Simulation summary

| Crystal | Symmetry | System | Method | Valence-band conductivity effective mass based on HSE06 bands [m_e] |
|---|---|---|---|---|
| cadmium beryllium selenide Cd3BeSe4 | #121 | carriers: holes | a thermal average over PBEsol's bands (fitted to HSE06's, with spin-orbit coupling) | 0.784 |